Calculated properties

| Formula | Space group | Theory | Result |
|---|---|---|---|
| orthorhombic Fe2In4Sc5 | Pbam | r2SCAN meta-GGA | conventional cell volume 445.7 Å³; number of atoms in the cell 22 |
| hexagonal AlC4SiTi6 | P-6m2 | PET-OMAD-S (machine-learned potential) | volume of the unit cell 145.0 Å³; number of formula units Z 1; volume per atom 12.09 Å³ |